DFT results

When GeSi$_3$O$_8$ [P2/m, monoclinic] is calculated with PBE+D3, the conventional cell volume is 100.6 Å³ and the number of formula units Z is 1.
When CuYBaTe$_3$ [Cmcm, orthorhombic] is calculated with PET-OMAD-S (machine-learned potential), the conventional cell volume is 719.2 Å³ and the number of formula units Z is 4.